compound & space group & case & theory & remark & result & experimental value \\
\hline
Rb2BaMgBi2 & Pmc21 & - & r2SCAN+rVV10 & - & E above hull 22 meV/atom; E$_{coh}$ 2.55 eV per atom; crystallographic density D$_{x}$ 5.32 g/cm³; ΔE$_{f}$ with SOC -0.738 eV per atom & - \\
orthorhombic AgMg$_{5}$ & Amm2 & - & r2SCAN meta-GGA & - & magnetic moment per atom 0.00 μ_B/atom & - \\
monoclinic AgCdCuGeS$_{2}$Te$_{2}$ & C2 & - & DFT (PBEsol) & - & G$_{H}$ 18.37 GPa; Young's modulus (Voigt–Reuss–Hill average) 49.78 GPa; Poisson's ratio (Hill) 0.355; polycrystalline P-wave velocity 3.804 km s⁻¹; S-wave velocity of the polycrystalline material 1.803 km s⁻¹; Debye temperature from elastic constants 207.0 K & - \\
cubic CsKMoN$_{4}$Ti & P2$_{1}$3 & temperature: 300 & Boltzmann equation in PET-MAD, on a structure that the potential relaxed and DFT didn't & - & orientationally averaged κ$_{ph}$ at T = 300 K from the BTE with MLIP force constants 1.55 W/mK; highest principal lattice thermal conductivity at 300 K from the Peierls–Boltzmann equation with a machine-learned force field 1.55 W/mK; Boltzmann-transport lattice thermal conductivity κ$_{l}$ along the poorest-conducting direction at 300 K from a machine-learned force field 1.55 W/mK; max/min LTC anisotropy at 300 K (MLIP-BTE) 1.00; direction-averaged LTC in the isotopically pure limit at 300 K (MLP-based phonon BTE) 1.55 W/mK; mean relative phonon linewidth at 300 K (BTE, machine-learning potential) 4.43 % & - \\
trigonal Pb$_{2}$SrTe$_{3}$ & P$\bar{3}$m1 & constrained to the SrSn$_{2}$Te$_{3}$ lattice & HSE06 hybrid DFT & - & average nearest-neighbour interatomic distance 3.238 Å; mean distance d$_{avg}$ of the 6 nearest atoms from the Pb site 3.230 Å & - \\
monoclinic Ca$_{3}$Mo$_{2}$O$_{7}$ & Cc & - & r2SCAN+U and HSE06 & - & C44 93.1 GPa; C55 67.7 GPa; C66 67.5 GPa; C15 6.3 GPa; C25 -4.2 GPa; C35 -1.8 GPa & - \\
orthorhombic AlBa$_{2}$S$_{5}$Sb & Pnma & - & r2SCAN+rVV10 & - & C11 69.4 GPa; C12 17.7 GPa; C13 14.7 GPa; C22 68.5 GPa; C23 29.1 GPa; C33 48.8 GPa & - \\
tetragonal CrNb$_{5}$O$_{4}$ & P4/mmm & - & r2SCAN meta-GGA & - & rigidity modulus 110 GPa; E 285 GPa & - \\
AlTi4N3 & P63/mmc & - & revTPSS & - & unit-cell edge length a 2.977 Å; c-axis length 23.385 Å & a = 2.99, c = 23.37 Å \\
rhombohedral CaCu$_{8}$In$_{3}$ & R3m & - & r2SCAN meta-GGA & - & EFG V$_{zz}$ (Ca) -0.73 ×10²¹ V/m²; η of the EFG at Ca 0.00; absolute value of the nuclear quadrupole coupling constant of calcium 0.716 MHz; highest-frequency Ca NQR line 0.154 MHz & - \\
orthorhombic HoIS & Pmmn & - & rVV10+SOC & - & magnetic moment per atom 1.26 μ_B/atom & - \\
monoclinic F$_{8}$V$_{2}$Zr & C2/m & - & r2SCAN+U & - & compression modulus 68 GPa & - \\
cubic AlIrMgRh (110) & F$\bar{4}$3m & 8.5 Å slab & HSE06 hybrid DFT & - & calculated bandgap energy 0.00 eV & - \\
rhombohedral KO$_{2}$Y (0001) & R$\bar{3}$m & half a layer of K termination above O, from the bulk band edges & r2SCAN meta-GGA & The ionisation energy lies outside the usual range, so it may be wrong & surface electron affinity (EA) -2.97 eV & - \\
trigonal ordered TlYTe$_{1.5}$Se$_{0.5}$ & P3m1 & - & r2SCAN+rVV10 shifted to the HSE06 gap & - & calculated absorption onset relative to the band gap 1.48 eV; energy at which direct absorption first reaches 10 per micrometre 2.96 eV; optical absorption coefficient for vertical transitions at a wavelength of 589 nm 0.00 per μm; η$_{max}$ of an ideal 0.5 μm thick solar cell (direct transitions only) 3.8 % & - \\
triclinic ordered NaInAs$_{0.75}$P$_{0.25}$ & P1 & - & DFT (PBEsol) & - & cell volume per atom 26.1 A^3/atom & - \\
C7H16AgN3O4 & #2 & - & r2SCAN meta-GGA & - & r2SCAN E$_{g}$ w/o SOC 3.96 eV & - \\
Zn2Cd3SSe4 & Imm2 & - & r2SCANh & - & calculated bandgap energy 1.91 eV & - \\
indium antimonide-I (110) & - & InSb termination above InSb & r2SCAN+rVV10 & - & directionally averaged tensile surface stress 0.4 N/m & - \\
orthorhombic Cs$_{2}$Cu$_{2}$Se$_{4}$Zr & C222 & - & r2SCAN+rVV10 & - & absolute value of the nuclear quadrupole coupling constant of zirconium 19.5 MHz; highest-frequency Zr NQR line 5.84 MHz; EFG V$_{zz}$ (Se) 12.2 ×10²¹ V/m²; η of the EFG at Se 0.68 & - \\
Hf2MoC3 & P-3m1 & - & r2SCAN meta-GGA & - & compression modulus 280 GPa & - \\
tetragonal Rh$_{2}$Si$_{2}$Th & I4/mmm & - & r2SCAN meta-GGA & - & real dielectric function ε$_{1}$(633 nm) 1.1; imaginary dielectric function ε$_{2}$(633 nm) 16 & - \\
Ba2MgAu3Bi4 & P-4m2 & - & r2SCAN+rVV10 & - & volume-normalised absorption cross-section of a small spherical particle in water over 400–700 nm 14 μm²/μm³; volume-normalised absorption cross-section of a small spherical particle in water over 700–1350 nm 6.4 μm²/μm³ & - \\
monoclinic BaCaF$_{7}$Ni & P2$_{1}$/c & - & r2SCAN+U & - & E above hull 58 meV/atom; crystallographic density D$_{x}$ 4.38 g/cm³ & - \\
tetragonal Mo$_{5}$Ni$_{4}$ & I4/mmm & - & DFT (PBEsol) & - & unit-cell edge length a 8.135 Å; c-axis length 3.564 Å; crystallographic density D$_{x}$ 10.06 g/cm³; average nearest-neighbour interatomic distance 2.569 Å & - \\
monoclinic LaSm$_{2}$Te$_{6}$Tl$_{3}$ & C2/m & - & r2SCAN+rVV10 & - & avg. Bader charge (Tl) 0.49 e; avg. Bader charge (La) 1.72 e; avg. Bader charge (Sm) 1.74 e; avg. Bader charge (Te) -1.12 e & - \\
orthorhombic CdO$_{2}$Sn & Imma & - & r2SCAN+D3(BJ) & - & cell volume per atom 16.7 A^3/atom & - \\
stannite CuInS$_{4}$Zn$_{2}$ & - & - & r2SCAN meta-GGA & - & Cu c-axis RMS displacement at 298 K 0.120 Å; rms thermal displacement of Cu atoms normal to the c axis at 298 K 0.125 Å; Zn c-axis RMS displacement at 298 K 0.106 Å; rms thermal displacement of Zn atoms normal to the c axis at 298 K 0.106 Å; In c-axis RMS displacement at 298 K 0.097 Å; rms thermal displacement of In atoms normal to the c axis at 298 K 0.099 Å & - \\
Cu3ZnF8 & P1 & - & r2SCAN meta-GGA & - & E above hull 76 meV/atom; E$_{coh}$ 3.63 eV per atom; crystallographic density D$_{x}$ 4.60 g/cm³ & - \\
triclinic C$_{15}$H$_{14}$O$_{2}$ & P$\bar{1}$ & - & r2SCAN+rVV10 & - & d$_{NN}$(C–H) 1.08 Å; d$_{NN}$(C–O) 1.21 Å; shortest C–C distance 1.38 Å & - \\
baryte (barium sulfate) & - & calculated at 300 K & r2SCAN meta-GGA & - & 50% thermal conductivity accumulation frequency 45 cm^-1; 90% thermal conductivity accumulation frequency 166 cm^-1 & - \\
P63/mmc Zr(0001) on P6/mmm HfB2(0001) & - & - & r2SCAN+rVV10 & - & interface separation energy 8.32 J m⁻²; shortest distance across the interface 2.52 Å; contact potential -1.80 eV & - \\